## ordered Al0.5In0.5Se [Pmmm], 3/3 SL
r²SCAN results
average nearest-neighbor distance around Al (CN = 6): 2.657 Å